Simulation summary

Task: estimate the r2SCAN+rVV10 result for RbVP2S7 (C2).
Answer: valence-band separation E_v1 − E_v2 within the VBM spin channel 0.18 eV

Task: estimate the r2SCAN+rVV10 result for La4PNSe2 (P2/m).
Answer: electric field gradient V_zz at P 0.50 ×10²¹ V/m², quadrupole asymmetry parameter for phosphorus 0.36, electric field gradient V_zz at N -0.39 ×10²¹ V/m², quadrupole asymmetry parameter for nitrogen 0.45, magnitude of the N quadrupole coupling constant 0.192 MHz and highest N NQR frequency 0.165 MHz

Q: What does DFT-r2SCAN give for the Co-Pd-Cu compound CoPd4Cu (P4/mmm)?
A: The Co-3d N(E_F) per eV per Co atom is 1.60, the Pd-4d N(E_F) per eV per Pd atom is 0.52 and the Cu-3d N(E_F) per eV per Cu atom is 0.23.

Task: estimate the DFT-r2SCAN result for Cd4Zn2S3Se3 (P3m1).
Answer: B_0 59 GPa

Task: estimate the DFT-r2SCAN result for the erbium silver tungsten oxide ErAgW2O8 (C2/m) (absolute temperature 300 K).
Answer: median heat-carrier MFP 4.7 nm, median group speed of heat-conducting phonon modes 1.7 km s⁻¹ and median τ_ph (heat carriers) 3.3 ps

Task: estimate the DFT-HSE06 result for BaUSi2O8 (Cmcm).
Answer: calculated direct gap E_g^dir 4.67 eV

Task: estimate the DFT-PBEsol result for NbPt (Pmma).
Answer: B_0 255 GPa

Task: estimate the DFT-r2SCAN result for TlTa(PO4)2 (P-3m1).
Answer: energy separation between the two highest valence bands 0.10 eV